Simulation summary

At the PBEsol level, MgAg2GeTe4 [Ama2] shows a mean atomic volume of 31.1 Å^3/atom.
At the r²SCAN level, La3W2N6 [I4/mmm] shows a density of states at the Fermi level with spin-orbit coupling of 0.35 per eV per atom and an E_coh (SOC) of 6.34 eV/atom.